Calculated properties

HgGeSe (space group Pmn2₁, #31), free holes by HSE06 + spin-orbit coupling => 900 K Seebeck coefficient when doped to 1e+18 carriers per cubic centimeter -83 μV K⁻¹, 900 K Seebeck coefficient when doped to 1e+19 carriers per cubic centimeter 152 μV K⁻¹, 900 K Seebeck coefficient when doped to 1e+20 carriers per cubic centimeter 275 μV K⁻¹, 900 K Seebeck coefficient when doped to 1e+21 carriers per cubic centimeter 116 μV K⁻¹
Rb2LiDyBr6 (space group Fm-3m), holes by HSE06 => 900 K Seebeck coefficient when doped to 1e+18 carriers per cubic centimeter 800 μV K⁻¹, 900 K Seebeck coefficient when doped to 1e+19 carriers per cubic centimeter 602 μV K⁻¹, 900 K Seebeck coefficient when doped to 1e+20 carriers per cubic centimeter 403 μV K⁻¹, 900 K Seebeck coefficient when doped to 1e+21 carriers per cubic centimeter 206 μV K⁻¹